Q: What does MS-B86bl give for Au2VTa5 (No. 115) (remark: another spin order may be lower)?
A: The magnetic moment per formula unit is 2.06 μB.

Q: What does r²SCAN give for KFeBr4 (P4/mmm)?
A: The magnetic moment per formula unit is 0.00 μB.

Q: What does r²SCAN give for ZrRhAlO5 (No. 7)?
A: The magnetic moment per formula unit is 0.00 μB.

Q: What does LDA give for PbGeO3 (Pm-3m)?
A: The magnetic moment per formula unit is 0.00 μB.

Q: What does HSEsol give for SnSr5Sb2 (No. 63)?
A: The magnetic moment per formula unit is 0.00 μB.

Task: estimate the r²SCAN result for Be36C36PN71 (No. 42).
Answer: magnetic moment per formula unit 0.00 μB

Task: estimate the r²SCAN result for CoCa3NaO6 (No. 167).
Answer: magnetic moment per formula unit 2.00 μB

Q: What does r²SCAN give for Ga4PtSm (No. 63) (remark: 4f moments left out)?
A: The magnetic moment per formula unit is 0.00 μB.

Q: What does r²SCAN give for Ru2Cu2O5 (No. 33)?
A: The magnetic moment per formula unit is 0.00 μB.

Q: What does r²SCAN give for TaSi15C16 (No. 8)?
A: The magnetic moment per formula unit is 0.00 μB.

Q: What does r²SCAN+rVV10 give for ZnBaRaN2 (No. 12)?
A: The magnetic moment per formula unit is 0.00 μB.

Q: What does r²SCAN+U give for Fe4Ba4O9 (No. 65)?
A: The magnetic moment per formula unit is 0.00 μB.